Computed values

We ran MACE-MPA-0 (machine-learned potential) on HgAg3Au3Mg2 (Cm, monoclinic) and found that its elastic Debye temperature is 175.7 K.
We ran r2SCAN meta-GGA on CaUO4 (R-3m) (at 600 K) and found that its median free path (heat carriers) is 8.1 nm, its median speed (heat carriers) is 3.0 km/s and its median lifetime (heat carriers) is 3.1 ps.
We ran MS-B86bl on AuCrZr2 (Fm-3m, cubic) (remark: doubtful: a missing or small moment may come from starting with too little spin, or none) and found that its density of states within about 0.2 eV of the Fermi level is 0.943 states/eV per atom and its mean Fermi velocity is 3.217 10⁵ m/s.
We ran r2SCAN with HSE06 band edges on interstitial H in Ca2TiSnSi2O10 (P-1) (in the growth that favours it most) (remark: further charges may be stable) and found that its formation energy with Fermi level at valence band top (charge +1) is -2.44 eV, its formation energy with Fermi level at valence band top (charge 0) is 1.27 eV and its formation energy with Fermi level at valence band top (charge -1) is 6.85 eV.
When AuNi7 (Fm-3m, cubic) is calculated with r2SCAN meta-GGA, the net moment is 0.6 μB per atom.
When the (101) surface of MoSi2-type Hf2Cu (I4/mmm) (ending in half a plane of Cu over Hf) is calculated with r2SCAN meta-GGA, the surface energy is 2.2 J/m².
We ran DFT-LDA on SnZnTe2 (R3m) and found that its energy of formation is -0.2 eV per atom.
We ran r2SCAN meta-GGA on SnGa2 (I4/mmm, tetragonal) and found that its calculated band gap is 0.0 eV.
We ran r2SCAN meta-GGA on Ca5Si2O8(SO4) (Pnma) and found that its rms displacement along one axis at 298 K (Ca) is 0.087 Å, its rms displacement along one axis at 298 K (Si) is 0.072 Å, its rms displacement along one axis at 298 K (S) is 0.103 Å and its rms displacement along one axis at 298 K (O) is 0.111 Å.
When the (100) surface of AcZn2VN4 (I-42m) (8.0 Å film) is calculated with r2SCAN meta-GGA, the surface ionization energy is 5.2 eV.
When electrons in LiSrSb (Pnma) is calculated with r2SCAN + spin-orbit coupling (remark: The undoped crystal's own electrons and holes change the coefficient by 10 μV/K or more up to 10¹⁸ per cm³ at 900 K, and the second set's often at heavier doping and lower temperature too. Those values hang on the gap, and on giving electrons and holes the same relaxation time. r2SCAN usually makes a gap too narrow. HSE06 gives these bands a gap of 1.01 eV), the Seebeck coefficient at 900 K (doping 1e+18 per cm³) is -566 μV/K, the Seebeck coefficient at 900 K (doping 1e+19 per cm³) is -447 μV/K, the Seebeck coefficient at 900 K (doping 1e+20 per cm³) is -260 μV/K and the Seebeck coefficient at 900 K (doping 1e+21 per cm³) is -105 μV/K.
We ran r2SCAN meta-GGA on marcasite-type OsP2 (Pnnm) (at 300 K) and found that its frequency below which heat is carried in 100 nm grains (50%) is 124 cm-1 and its frequency below which heat is carried in 100 nm grains (90%) is 326 cm-1.
When amorphous 63SiO2·14CaO·12ZnO·11ZrO2 is calculated with r2SCAN+rVV10 (remark: a learned potential made the glass; this method failed its lab check; its conductivities tend to be low), the Allen-Feldman thermal conductivity (600 K) is 0.870 W/(m K).
When Zn8CuTi2 (C2/m, monoclinic) is calculated with r2SCAN meta-GGA, the net moment is 0.0 μB per atom.
When Fm-3m ThN(111) on R-3m YOF(0001) is calculated with r2SCAN+rVV10 with HSE06 band edges (remark: this method failed a lab check: a barrier's change between two metals on one substrate), the electron barrier is 3.22 eV and the hole barrier is 3.44 eV.
When YLaAg4 (F-43m, cubic) is calculated with DFT (PBEsol), the lowest optical phonon at the zone centre (negative if imaginary) is 65.11 cm⁻¹.